DFT results

A substitutional S impurity at the O site in O-La-Hf glass (18.2 at.% La and 18.2 at.% Hf, balance O) (site-mean value, ε<sub>F</sub> = 0 at VBM, with orthorhombic S<sub>8</sub> and molecular O<sub>2</sub> as reservoirs) was studied in r2SCAN meta-GGA (remark: the same calculation in HSE06 failed its lab check; a learned potential made the glass), where its formation energy (charge +2) equals 0.65 eV, its formation energy (charge +1) equals 2.51 eV, its formation energy (charge 0) equals 3.19 eV and its formation energy (charge -1) equals 7.10 eV.
Within r2SCAN meta-GGA, a substitutional Al impurity at the In site in O-In-Ga-Zn glass (14.3 at.% In, 14.3 at.% Ga and 14.3 at.% Zn, balance O) (E<sub>F</sub> = E<sub>VBM</sub>, μ_Al = E(fcc Al), μ_In = E(tetragonal In), energies per atom, average over sites) (remark: the same calculation in HSE06 failed its lab check; a learned potential made the glass) is found to have a formation energy (charge +1) of -3.35 eV and a formation energy (charge 0) of -3.36 eV.